Simulation summary

| Crystal | Symmetry | Theory | Remark | Result |
|---|---|---|---|---|
| MgTaNbO6 | P-421m | SevenNet-l3i5 (machine-learned potential) | - | unit cell volume (18 atoms) 213.0 Å³; volume per atom 11.84 Å³ |
| Pb₄SSe₂Te | I4̄2m | PET-OMat-S (machine-learned potential) | - | unit cell volume 664.2 Å³; number of atoms in the cell 16 |
| ScGe | Cmcm | DFT (PBE) | - | unit cell volume (Z = 4) 154.3 Å³; volume per atom 19.29 Å³ |
| Hf5Pb2H4 | I4/mmm | r2SCAN meta-GGA | - | unit cell volume 364.1 Å³; number of formula units Z 2 |
| Ca2MgNi4Al3 | P-4m2 | SevenNet-0 (machine-learned potential) | - | unit cell volume 174.3 Å³; number of atoms in the cell 10; volume per atom 17.43 Å³ |
| MnK₂FCl₄ | P4/mmm | DFT (PBEsol) | - | unit cell volume 196.6 Å³; number of formula units Z 1; volume per atom 24.57 Å³ |
| Al₂N | R3m | r2SCAN meta-GGA | - | unit cell volume (hexagonal axes) 695.0 Å³; number of atoms in the cell 54 |
| LuAcO₃ | Cm | r2SCAN meta-GGA | doubtful: the cell's symmetry or starting geometry may have kept it from a lower structure | unit cell volume 155.9 Å³; number of formula units Z 2 |
| SnGe3Te4 | R3m | r2SCAN+rVV10 | - | unit cell volume (hexagonal axes) 691.4 Å³; number of formula units Z 3 |
| BeCu₂GeS₄ | I4̄2m | r2SCAN+rVV10 | - | unit cell volume 271.5 Å³; number of atoms in the cell 16; volume per atom 16.97 Å³ |
| Au₈MnTi₃ | Immm | r2SCAN meta-GGA | - | unit cell volume (24 atoms) 404.7 Å³ |
| TiNb₄C₄ | I4/m | r2SCAN meta-GGA | - | unit cell volume 220.9 Å³; number of atoms in the cell 18; volume per atom 12.27 Å³ |